Computed values

Formula & Symmetry & Theory & Isochoric heat capacity (50 K) [J/(mol K)] & Isochoric heat capacity (100 K) [J/(mol K)] & Isochoric heat capacity (200 K) [J/(mol K)] & Isochoric heat capacity (298 K) [J/(mol K)] & Isochoric heat capacity (600 K) [J/(mol K)] & Isochoric heat capacity (1000 K) [J/(mol K)] \\
\hline
CaIr2Ge2 & I4/mmm & r2SCAN meta-GGA & 34.5 & 78.0 & 109.0 & 117.0 & 123.0 & 124.0 \\